Task: estimate the r2SCAN+U result for LaFePoO6 (P-31c).
Answer: me* (∥ ab) 1.0 m0 and me* along c 2.9 m0

Q: What does r2SCAN+rVV10 give for Nd₂B₆O₁₀(OH)₄·H₂O (C2/c)?
A: The me* along c is 2.6 m0 and the electron effective mass along [010] is 2.8 m0.

Q: What does r²SCAN give for TcO(SO₄) (C2/c)?
A: The conduction-band effective mass along a is 1.2 m0.

Task: estimate the r²SCAN result for chalcopyrite cadmium silicon arsenide.
Answer: me* (∥ ab) 0.091 m0 and me* along c 0.078 m0

Task: estimate the r²SCAN result for SrGa₃Al₉O₁₉ (P6₃/mmc).
Answer: me* (∥ ab) 0.42 m0 and me* along c 0.68 m0

Task: estimate the r2SCAN+U+rVV10 result for NiBrCl (Pmn21).
Answer: conduction-band effective mass along a 2.5 m0 and electron effective mass along [010] 3.7 m0

Q: What does r2SCAN+rVV10 give for BaLaO₂I (P2₁/m)?
A: The effective mass of electrons at an angle of 2° to the crystallographic c axis is 0.37 m0, the electron effective mass along [010] is 0.44 m0 and the CB effective mass me* at 2° from the a* direction is 0.65 m0.

Task: estimate the r2SCAN+rVV10 result for Ba₄As₂Te (I4₁/amd).
Answer: me* (∥ ab) 0.29 m0 and me* along c 0.50 m0

Task: estimate the r²SCAN result for Cs₃CaHg₂F₉ (P-3m1).
Answer: me* (∥ ab) 0.49 m0 and me* along c 0.75 m0

Q: What does r2SCAN+rVV10 give for Na₂MnZr₂Te₆ (C2/m)?
A: The CB effective mass me* at 5° from the a* direction is 0.62 m0, the electron effective mass along [010] is 0.64 m0 and the effective mass of electrons at an angle of 5° to the crystallographic c axis is 2.4 m0.

Task: estimate the r2SCAN+U result for Tl₂CrF₆ (P-3m1).
Answer: me* (∥ ab) 45 m0

Q: What does r²SCAN give for Li₄TiTcO₆ (C2)?
A: The electron effective mass along [010] is 2.2 m0 and the conduction-band effective mass along a is 3.2 m0.